First-principles data

## SnInTi$_{2}$ (P4/mmm)
r2SCAN results
formation energy relative to the convex hull: 76 meV atom⁻¹
atomization energy per atom: 4.02 eV atom⁻¹
DOS at E$_{F}$: 0.48 per eV per atom
bare electronic specific heat coefficient γ: 4.48 mJ/(mol K²)
crystallographic density D$_{x}$: 7.08 g/cc
formation energy per atom including spin-orbit coupling: -0.267 eV atom⁻¹

## Y6MgIn (Pm-3)
r2SCAN results
formation energy relative to the convex hull: 102 meV atom⁻¹
atomization energy per atom: 3.72 eV atom⁻¹
DOS at E$_{F}$: 0.78 per eV per atom
bare electronic specific heat coefficient γ: 14.72 mJ/(mol K²)
crystallographic density D$_{x}$: 4.68 g/cc

## GaIrRhSc (F-43m)
r2SCAN results
formation energy relative to the convex hull: 0.0 meV atom⁻¹
atomization energy per atom: 5.82 eV atom⁻¹
DOS at E$_{F}$: 0.11 per eV per atom
bare electronic specific heat coefficient γ: 1.04 mJ/(mol K²)
crystallographic density D$_{x}$: 11.41 g/cc
formation energy per atom including spin-orbit coupling: -0.944 eV atom⁻¹

## CoSi$_{64}$ (P-43m)
r2SCAN results
formation energy relative to the convex hull: 43 meV atom⁻¹
atomization energy per atom: 4.64 eV atom⁻¹
DOS at E$_{F}$: 0.04 per eV per atom
bare electronic specific heat coefficient γ: 5.8 mJ/(mol K²)
crystallographic density D$_{x}$: 2.39 g/cc

## Ga$_{2}$MgGe$_{2}$ (P-3m1)
r2SCAN results
formation energy relative to the convex hull: 78 meV atom⁻¹
atomization energy per atom: 3.06 eV atom⁻¹
DOS at E$_{F}$: 0.24 per eV per atom
bare electronic specific heat coefficient γ: 2.90 mJ/(mol K²)
crystallographic density D$_{x}$: 5.12 g/cc

## AlPd$_{4}$Mg$_{5}$ (P4/mmm)
r2SCAN results
formation energy relative to the convex hull: 94 meV atom⁻¹
atomization energy per atom: 3.44 eV atom⁻¹
DOS at E$_{F}$: 0.31 per eV per atom
bare electronic specific heat coefficient γ: 7.4 mJ/(mol K²)
crystallographic density D$_{x}$: 5.86 g/cc

## InIrSr$_{2}$ (Amm2)
r2SCAN results
formation energy relative to the convex hull: 132 meV atom⁻¹
atomization energy per atom: 3.61 eV atom⁻¹
DOS at E$_{F}$: 0.47 per eV per atom
bare electronic specific heat coefficient γ: 4.48 mJ/(mol K²)
crystallographic density D$_{x}$: 6.53 g/cc
formation energy per atom including spin-orbit coupling: -0.318 eV atom⁻¹

## Zr3Ni4Si4 (Immm)
r2SCAN results
formation energy relative to the convex hull: 0.0 meV atom⁻¹
atomization energy per atom: 5.85 eV atom⁻¹
DOS at E$_{F}$: 0.20 per eV per atom
bare electronic specific heat coefficient γ: 5.2 mJ/(mol K²)
crystallographic density D$_{x}$: 6.62 g/cc

## Al$_{6}$ZnCuLa$_{2}$ (P4mm)
r2SCAN results
formation energy relative to the convex hull: 0.0 meV atom⁻¹
atomization energy per atom: 3.98 eV atom⁻¹
DOS at E$_{F}$: 0.19 per eV per atom
bare electronic specific heat coefficient γ: 4.5 mJ/(mol K²)
crystallographic density D$_{x}$: 4.74 g/cc

## PtPdIrRu (P4mm)
r2SCAN results
formation energy relative to the convex hull: 17 meV atom⁻¹
atomization energy per atom: 5.83 eV atom⁻¹
DOS at E$_{F}$: 0.88 per eV per atom
bare electronic specific heat coefficient γ: 8.28 mJ/(mol K²)
crystallographic density D$_{x}$: 17.08 g/cc
formation energy per atom including spin-orbit coupling: -0.031 eV atom⁻¹

## Zn$_{3}$CaBa (Cmcm)
r2SCAN results
formation energy relative to the convex hull: 64 meV atom⁻¹
atomization energy per atom: 1.91 eV atom⁻¹
DOS at E$_{F}$: 0.80 per eV per atom
bare electronic specific heat coefficient γ: 9.40 mJ/(mol K²)
crystallographic density D$_{x}$: 4.50 g/cc

## Ag$_{5}$SbS$_{6}$ (C2/m)
r2SCAN results
formation energy relative to the convex hull: 38 meV atom⁻¹
atomization energy per atom: 3.01 eV atom⁻¹
DOS at E$_{F}$: 0.44 per eV per atom
bare electronic specific heat coefficient γ: 12.5 mJ/(mol K²)
crystallographic density D$_{x}$: 6.09 g/cc
formation energy per atom including spin-orbit coupling: -0.123 eV atom⁻¹

## Mg3AgIn4 (C2/m)
r2SCAN results
formation energy relative to the convex hull: 100 meV atom⁻¹
atomization energy per atom: 2.23 eV atom⁻¹
DOS at E$_{F}$: 0.39 per eV per atom
bare electronic specific heat coefficient γ: 7.36 mJ/(mol K²)
crystallographic density D$_{x}$: 5.61 g/cc

## NiAs-type PtBi (P63/mmc)
r2SCAN results
formation energy relative to the convex hull: 0.0 meV atom⁻¹
atomization energy per atom: 4.26 eV atom⁻¹
DOS at E$_{F}$: 0.44 per eV per atom
bare electronic specific heat coefficient γ: 2.10 mJ/(mol K²)
crystallographic density D$_{x}$: 14.58 g/cc
formation energy per atom including spin-orbit coupling: -0.150 eV atom⁻¹

## Cr$_{3}$Si$_{4}$ (I4/mmm)
r2SCAN results
formation energy relative to the convex hull: 64 meV atom⁻¹
atomization energy per atom: 4.35 eV atom⁻¹
DOS at E$_{F}$: 0.36 per eV per atom
bare electronic specific heat coefficient γ: 5.95 mJ/(mol K²)
crystallographic density D$_{x}$: 5.49 g/cc

## La$_{6}$P$_{3}$TeS$_{2}$ (C2/m)
r²SCAN+rVV10 results
formation energy relative to the convex hull: 29 meV atom⁻¹
atomization energy per atom: 5.80 eV atom⁻¹
DOS at E$_{F}$: 0.39 per eV per atom
bare electronic specific heat coefficient γ: 10.9 mJ/(mol K²)
crystallographic density D$_{x}$: 5.55 g/cc
formation energy per atom including spin-orbit coupling: -2.075 eV atom⁻¹

## Ta$_{3}$La$_{2}$Si$_{4}$ (P2$_{1}$/c)
r2SCAN results
formation energy relative to the convex hull: 100 meV atom⁻¹
atomization energy per atom: 6.23 eV atom⁻¹
DOS at E$_{F}$: 0.50 per eV per atom
bare electronic specific heat coefficient γ: 10.53 mJ/(mol K²)
crystallographic density D$_{x}$: 8.95 g/cc
formation energy per atom including spin-orbit coupling: -0.633 eV atom⁻¹

## YCo2P2 (P-3m1)
r2SCAN results
formation energy relative to the convex hull: 85 meV atom⁻¹
atomization energy per atom: 5.02 eV atom⁻¹
DOS at E$_{F}$: 0.61 per eV per atom
bare electronic specific heat coefficient γ: 7.25 mJ/(mol K²)
crystallographic density D$_{x}$: 5.87 g/cc

## Pd$_{4}$NiLa$_{2}$As$_{3}$ (P-4m2)
r2SCAN results
formation energy relative to the convex hull: 86 meV atom⁻¹
atomization energy per atom: 4.64 eV atom⁻¹
DOS at E$_{F}$: 0.53 per eV per atom
bare electronic specific heat coefficient γ: 12.5 mJ/(mol K²)
crystallographic density D$_{x}$: 8.60 g/cc

## CaYPt2 (Pmn21)
r2SCAN results
formation energy relative to the convex hull: 0.0 meV atom⁻¹
atomization energy per atom: 5.56 eV atom⁻¹
DOS at E$_{F}$: 0.34 per eV per atom
bare electronic specific heat coefficient γ: 3.24 mJ/(mol K²)
crystallographic density D$_{x}$: 9.56 g/cc
formation energy per atom including spin-orbit coupling: -1.121 eV atom⁻¹

## CuZn7 (P-6m2)
r2SCAN results
formation energy relative to the convex hull: 2 meV atom⁻¹
atomization energy per atom: 1.82 eV atom⁻¹
DOS at E$_{F}$: 0.16 per eV per atom
bare electronic specific heat coefficient γ: 2.96 mJ/(mol K²)
crystallographic density D$_{x}$: 7.98 g/cc

## Ni$_{3}$Co$_{3}$W$_{2}$ (R32)
r2SCAN results
formation energy relative to the convex hull: 153 meV atom⁻¹
atomization energy per atom: 5.39 eV atom⁻¹
DOS at E$_{F}$: 0.63 per eV per atom
bare electronic specific heat coefficient γ: 11.92 mJ/(mol K²)
crystallographic density D$_{x}$: 12.79 g/cc
formation energy per atom including spin-orbit coupling: 0.127 eV atom⁻¹

## Pt$_{14}$PdRh (Amm2)
r2SCAN results
formation energy relative to the convex hull: 41 meV atom⁻¹
atomization energy per atom: 5.54 eV atom⁻¹
DOS at E$_{F}$: 1.51 per eV per atom
bare electronic specific heat coefficient γ: 57.1 mJ/(mol K²)
crystallographic density D$_{x}$: 20 g/cc
formation energy per atom including spin-orbit coupling: 0.023 eV atom⁻¹

## TaScBiO$_{6}$ (P4$_{2}$nm)
r2SCAN results
formation energy relative to the convex hull: 89 meV atom⁻¹
atomization energy per atom: 6.08 eV atom⁻¹
DOS at E$_{F}$: 0.19 per eV per atom
bare electronic specific heat coefficient γ: 4.05 mJ/(mol K²)
crystallographic density D$_{x}$: 7.58 g/cc
formation energy per atom including spin-orbit coupling: -2.544 eV atom⁻¹